Q: What does PBEsol give for MoKRbCl4Br2 (space group C2, no. 5) (+1.2% uniaxial strain along [001])?
A: The net magnetic moment μ is 0.2 μ_B/atom.

Task: estimate the r2SCAN+rVV10 shifted to the HSE06 gap result for Sr6Te5 (space group C2/m, no. 12).
Answer: calculated optical absorption onset relative to Eg 0.21 eV, optical absorption edge at 10 μm⁻¹ (direct transitions only) 1.40 eV, α at 589 nm (direct transitions only) 13 per μm and theoretical maximum power conversion efficiency of a 0.5 μm thick solar cell from direct absorption 16.9 %

Task: estimate the r2SCAN+rVV10 result for orthorhombic RuB2(110) on top of tetragonal CuGaSe2(110).
Answer: shortest distance across the interface 2.09 Å and interfacial dipole 0.864 eV

Task: estimate the PBEsol result for Cd2MgSe2Te (space group Cm, no. 8).
Answer: lowest ω_opt(Γ) (< 0 if imaginary) 39.36 1/cm, mean κ_lat (T = 300 K) 4.237 W/(m·K) and isotopically pure lattice thermal conductivity κ_pure at room temperature, averaged over x, y and z 4.300 W/(m·K)